1. TaRh2 (space group Immm, #71), same cell size and shape as TaPd2: r2SCAN calculated band-gap energy 0.00 eV
2. Ag2Al2Te3S (space group C2, #5), T/K = 300: r2SCAN+rVV10 frequency below which phonons contribute 50% of κ_L 22 cm-1, frequency below which phonons contribute 90% of κ_L 101 cm-1